{"compound": "Fe4Al3", "space_group": "I4/mmm", "method": "r²SCAN", "shear modulus [GPa]": 64, "Young's modulus [GPa]": 167}
{"compound": "AlTeI", "space_group": "Pnma", "method": "HSE", "calculated least direct gap [eV]": 3.08, "calculated band gap with spin-orbit coupling [eV]": 2.86, "density [g/cm³]": 3.92, "energy above competing phases [meV/atom]": -21}
{"compound": "Mn6ZnSiN2", "space_group": "P4/mmm", "method": "GGA-PBEsol", "density of states within about 0.2 eV of the Fermi level [states/eV per atom]": 0.716, "spin polarisation near the Fermi level [%]": -23.45, "largest spin moment on one atom [μB]": 2.300, "magnetocrystalline anisotropy (positive for an easy axis) [meV/atom]": -0.050, "magnetocrystalline anisotropy per volume (positive for an easy axis) [MJ/m³]": -0.789, "orbital moment of the most magnetic element [μB]": 0.018}
{"compound": "AgTi3Se6", "space_group": "P-31m", "method": "r²SCAN", "remark": "the magnetic order is undecided", "magnetic moment [μB/atom]": 0.00}
{"compound": "RuRh", "space_group": "P-6m2", "method": "r²SCAN", "electrons per atom (filled shells, Ru 4d)": 7.2, "band centre from the Fermi level (filled shells, Ru 4d) [eV]": -3.27, "electrons per atom (filled shells, Rh 4d)": 8.1, "band centre from the Fermi level (filled shells, Rh 4d) [eV]": -3.54}
{"compound": "molybdenum trioxide (100) deposited on indium nitride (10-10)", "method": "r2SCAN+rVV10", "work of separation [J/m²]": 0.54, "shortest distance across [Å]": 2.25, "interface dipole [eV]": 1.42}
{"compound": "TiSnO4", "space_group": "Cmmm", "method": "r2SCAN shifted to the HSE06 gap", "refractive index at 589 nm (along a)": 2.20, "refractive index at 589 nm (along b)": 2.14, "refractive index at 589 nm (along c)": 2.35}
{"compound": "Cu2AsO4", "space_group": "P-1", "method": "r²SCAN", "nearest neighbours (As–O) [Å]": 1.66, "nearest neighbours (Cu–O) [Å]": 1.84}
{"compound": "NiZn2", "space_group": "Pnma", "method": "r²SCAN", "bulk modulus [GPa]": 143}
{"compound": "RbK2TlI4", "space_group": "P2/m", "method": "HSE", "lowest optical phonon at the zone centre (negative if imaginary) [cm⁻¹]": 24.85}
{"compound": "Fe6O7F5", "space_group": "C2", "system": "T/K = 600", "method": "r2SCAN+U", "lattice thermal conductivity within one 100 nm grain (a) [W/(m K)]": 2.5, "lattice thermal conductivity within one 100 nm grain (b) [W/(m K)]": 3.3, "lattice thermal conductivity within one 100 nm grain (c) [W/(m K)]": 2.1}
{"compound": "SrBi3O4I3", "space_group": "I4mm", "method": "r2SCAN+rVV10", "electrons per atom (filled shells, I 5p)": 5.4, "band centre from the valence band top (filled shells, I 5p) [eV]": -2.20}
{"compound": "Ra5Nb4O15", "space_group": "P-3m1", "method": "r²SCAN", "density [g/cm³]": 7.97, "energy above competing phases [meV/atom]": -25, "cohesive energy [eV/atom]": 6.28}
{"compound": "CaBi2Se4", "space_group": "R-3m", "method": "rev-vdW-DF2", "formation energy [eV/atom]": -0.86}
{"compound": "NbMo4(101) surface", "space_group": "I4/m", "system": "8.6-Å-thick slab", "method": "r²SCAN", "density of states within about 0.2 eV of the Fermi level [states/eV per atom]": 0.752}
{"compound": "Sr5Te4Se", "space_group": "I4/mmm", "system": "at 300 K", "method": "r2SCAN+rVV10", "lattice thermal conductivity [W/(m K)]": 6.4, "isotopically pure lattice thermal conductivity [W/(m K)]": 6.5, "lattice thermal conductivity in 100 nm grains [W/(m K)]": 4.3, "lattice thermal diffusivity [mm²/s]": 5.6, "isochoric heat capacity [MJ/(m³ K)]": 1.13, "heat capacity weighted anharmonic linewidth percent of frequency": 1.2}